DFT results

hexagonal Ga7Ca12Ba2 (P-6, hexagonal) / r²SCAN / convex hull distance ΔE_hull 50 meV atom⁻¹ / atomization energy per atom 2.68 eV/atom / density of states at the Fermi energy 0.57 per eV per atom / unrenormalised electronic heat capacity coefficient 28.4 mJ/(mol K²) / theoretical density 3.06 g/cm3
orthorhombic GaY4Se3 (Cmmm, orthorhombic) / r²SCAN / convex hull distance ΔE_hull 16 meV atom⁻¹ / atomization energy per atom 5.11 eV/atom / density of states at the Fermi energy 0.36 per eV per atom / unrenormalised electronic heat capacity coefficient 6.88 mJ/(mol K²) / theoretical density 5.59 g/cm3
Mg2NbSb3 (Cmcm) / PBEsol+DMFT / coefficient of the T-linear term in the electronic heat capacity 6.798 mJ/(mol K²)
monoclinic GaPdBa (C2/m, monoclinic) / r²SCAN / convex hull distance ΔE_hull 28 meV atom⁻¹ / atomization energy per atom 3.67 eV/atom / density of states at the Fermi energy 0.52 per eV per atom / unrenormalised electronic heat capacity coefficient 3.69 mJ/(mol K²) / theoretical density 6.28 g/cm3
TiMnFeSi (F-43m) / r²SCAN / convex hull distance ΔE_hull 101 meV atom⁻¹ / atomization energy per atom 4.72 eV/atom / density of states at the Fermi energy 0.73 per eV per atom / unrenormalised electronic heat capacity coefficient 6.92 mJ/(mol K²) / theoretical density 6.72 g/cm3
SrPdAgSn2 (I-4m2) / r²SCAN / convex hull distance ΔE_hull 44 meV atom⁻¹ / atomization energy per atom 3.59 eV/atom / density of states at the Fermi energy 0.44 per eV per atom / unrenormalised electronic heat capacity coefficient 5.25 mJ/(mol K²) / theoretical density 7.25 g/cm3 / spin-orbit-corrected formation energy per atom -0.527 eV/atom
trigonal Cd4Mg7Ag2I18Br6 (P312, trigonal), temperature: 300 / self-consistent phonons (a learned potential corrected by r2SCAN+rVV10, on DFT's structure as the potential relaxed it when warm) / vibrational entropy at 300 K by SCPH in a potential corrected to r2SCAN 1717 J/(mol K) / lowest temperature of dynamical stability from SCPH with an r2SCAN-corrected MLIP 0.0 K / lattice anharmonicity σ at 300 K (SCPH with an r²SCAN-corrected force field, zero-point effects omitted) 0.35
rhombohedral Al3RhMg2 (R-3m, rhombohedral), P = 10 GPa / PBEsol+DMFT / coefficient of the T-linear term in the electronic heat capacity 4.056 mJ/(mol K²)
orthorhombic V2MnB4 (Immm, orthorhombic), cell parameters taken from MnFe2B4 / PBEsol+DMFT / coefficient of the T-linear term in the electronic heat capacity 32.760 mJ/(mol K²)
tetragonal Zn2SrBaF8 (I-4, tetragonal) / r²SCAN / vibrational entropy S_vib at T = 50 K 43 J/(mol K) / vibrational entropy S_vib at T = 100 K 125 J/(mol K) / vibrational entropy S_vib at T = 200 K 263 J/(mol K) / vibrational entropy S_vib at T = 298 K 364 J/(mol K) / vibrational entropy S_vib at T = 600 K 559 J/(mol K) / vibrational entropy S_vib at T = 1000 K 709 J/(mol K)
PdSn3 with 1/8 of the Pd sublattice occupied by Co / r²SCAN / relative volume change upon formation from the pure elements -6.68 % / heat of formation -0.2622 eV/atom / E(compound) − E(competing phases) 0.0138 eV/atom
Mn5B2 (C2/c), +3% uniaxial strain along [010], other dimensions held / PBEsol+DMFT / coefficient of the T-linear term in the electronic heat capacity 41.419 mJ/(mol K²)
Nd2SiO5 (P21/c) / r²SCAN / CV at 50 K 24.8 J/(mol K) / CV at 100 K 64.8 J/(mol K) / CV at 200 K 118.4 J/(mol K) / CV at 298 K 146.4 J/(mol K) / CV at 600 K 180.8 J/(mol K) / CV at 1000 K 192.0 J/(mol K)
TaTiMoS6 (P3m1) / PBEsol+DMFT / coefficient of the T-linear term in the electronic heat capacity 6.219 mJ/(mol K²)
orthorhombic HfDy2S5 (Pnma, orthorhombic) / r2SCAN, harmonic, at constant volume / isochoric heat capacity at 298 K from r2SCAN harmonic lattice dynamics 182.4 J/(mol K)
TiRh5Zn4 (P4/mmm) / r²SCAN / convex hull distance ΔE_hull 38 meV atom⁻¹ / atomization energy per atom 4.37 eV/atom / density of states at the Fermi energy 0.38 per eV per atom / unrenormalised electronic heat capacity coefficient 9.0 mJ/(mol K²) / theoretical density 10.08 g/cm3